A sheet of rhombohedral ordered GaSe$_{0.5}$S$_{0.5}$ in R3m (2-layer slab) was studied in r2SCAN+D3(BJ), where its cleaving energy equals 0.27 J/m2.
Within r2SCAN+rVV10, a sheet of TlCdF2Br in P4mm (1 layer) is found to have a cleaving energy of 1.13 J/m2.
A sheet of tetragonal Pd$_5$SnSe$_2$ in I4/mmm (2-layer slab) was studied in r2SCAN+D3(BJ), where its cleaving energy equals 0.68 J/m2.
A sheet of monoclinic ScSbSe$_3$ in P2$_1$/m (thickness 1 layer) was studied in HSE06+D3, where its cleaving energy equals 0.21 J/m2.
Within rev-vdW-DF2, a sheet of orthorhombic TlBr in Cmcm (2-layer slab) is found to have a cleaving energy of 0.31 J/m2.
Within r2SCAN+D3(BJ), a sheet of rhombohedral Zr$_2$TaSe$_6$ in R$\bar{3}$ (2-layer slab) is found to have a cleaving energy of 0.42 J/m2.
Within PET-OMat-S+D3(BJ) (machine-learned potential), a sheet of monoclinic ordered MoS$_{1.5}$Te$_{0.5}$ in P2/m (thickness 1 layer) is found to have a cleaving energy of 0.54 J/m2.
Within r2SCAN+D3(BJ), a sheet of YHSe2 in P21/m (2 layers) is found to have a cleaving energy of 0.28 J/m2.
Within vdW-DF, a sheet of orthorhombic CrSCl in Pmmn (2-layer slab) is found to have a cleaving energy of 0.33 J/m2.
Within r2SCAN+rVV10+SOC, a sheet of trigonal Sn$_2$PtSe$_6$ in P$\bar{3}$1m (thickness 1 layer) is found to have a cleaving energy of 0.27 J/m2.
Within rVV10, a sheet of Sb2STe2 in Pm (1 layer) is found to have a cleaving energy of 0.41 J/m2.
A sheet of orthorhombic ZrSnSe$_4$ in Cmc2$_1$ (3-layer slab) was studied in rVV10, where its cleaving energy equals 0.42 J/m2.
A sheet of monoclinic SnZrBr$_6$ in C2/m (2-layer slab) was studied in r2SCAN+D3(BJ), where its cleaving energy equals 0.21 J/m2.
A sheet of CuSO4 in P21/m (1 layer) was studied in r2SCAN+D4 (remark: not the ground state), where its cleaving energy equals 0.26 J/m2.
Within HSE06+D3, a sheet of monoclinic AgAuCl$_4$ in C2/c (2-layer slab) is found to have a cleaving energy of 0.17 J/m2.
A sheet of monoclinic Bi$_2$STeI$_2$ in Pm (3-layer slab) was studied in PET-OMat-S+D3(BJ) (machine-learned potential), where its cleaving energy equals 0.26 J/m2.
Within rVV10, a sheet of monoclinic Pt$_3$TiTeSe$_7$ in Cm (2-layer slab) is found to have a cleaving energy of 0.48 J/m2.
A sheet of monoclinic SnGeS$_2$Se$_2$ in P2$_1$/m (2-layer slab) was studied in r2SCAN+rVV10, where its cleaving energy equals 0.30 J/m2.
A sheet of orthorhombic SnSi$_4$C$_3$Ge$_2$ in Imm2 (2-layer slab) was studied in r2SCAN+rVV10 (remark: doubtful: two programs disagree under rev-vdW-DF2), where its cleaving energy equals 0.36 J/m2.
Within HSE06+D3, a sheet of InSiTe3 in P-31m (3 layers) is found to have a cleaving energy of 0.21 J/m2.
A sheet of rhombohedral Lu$_2$CCl$_2$ in R$\bar{3}$m (2-layer slab) was studied in PET-OMAD-S+D3(BJ) (machine-learned potential), where its cleaving energy equals 0.45 J/m2.
A sheet of RhSbSe4 in C2/m (1 layer) was studied in rVV10, where its cleaving energy equals 0.44 J/m2.
A sheet of monoclinic HfSTe in P2/m (thickness 1 layer) was studied in PET-MAD-S 1.6+D3(BJ) (machine-learned potential), where its cleaving energy equals 0.38 J/m2.
Within SevenNet-l3i5+D3(BJ) (machine-learned potential), a sheet of orthorhombic HgSe in Pnma (thickness 1 layer) is found to have a cleaving energy of 0.46 J/m2.